First-principles data

compound & symmetry & method & logarithmic derivative of the magnetic moment with respect to volume & bulk modulus (K) [GPa] \\
\hline
FeNi4Ir & Cmmm & DFT-r2SCAN & 0.53 & 230 \\
TaV$_2$Se$_4$S$_2$ & P3m1, #156 & r2SCAN+rVV10 & 0.51 & 32.2 \\
ZrTiGe & I4/mmm & DFT-r2SCAN & 1.00 & 131 \\
Ti$_4$Zn$_3$Ga & Pmmm, #47 & DFT-r2SCAN & 0.86 & 117 \\
Fe$_3$Al$_2$Ge & P6$_3$/mmc, #194 & DFT-r2SCAN & 1.03 & 142 \\
Sc$_4$SiSe$_2$ & Cmcm, #63 & DFT-r2SCAN & 2.30 & 83.3 \\
Ba2Mg5Ag5 & Pmmm & DFT-r2SCAN & -2.20 & 42.0 \\
Ti$_2$CoAl$_3$ & P6$_3$/mmc, #194 & DFT-r2SCAN & 1.33 & 135 \\